Computed values

Meep, on r2SCAN with the gap of HSE06 run on K4RuO4 (I4/m) finished: wire-grid extinction ratio at 365 nm = 0.7 dB, wire-grid transmittance at 365 nm = 95 %
Meep, on r2SCAN run on Y3Re5In (P63/mmc) finished: wire-grid extinction ratio at 365 nm = 29.6 dB, wire-grid transmittance at 365 nm = 66 %
Meep, on r2SCAN run on CaPtIn (Pnma) finished: wire-grid extinction ratio at 365 nm = 21.5 dB, wire-grid transmittance at 365 nm = 65 %
Meep, on r2SCAN run on Ru4OsGa5Al5 (I4) finished: wire-grid extinction ratio at 365 nm = 60.8 dB, wire-grid transmittance at 365 nm = 58 %